Compound, Space group, Case, Functional, Bandgap of the HSE06 calculation used as input to G0W0 [eV]
triclinic Ag3Mn(NO3)F6, #1, start: HSE06, DFT (HSE06), 2.77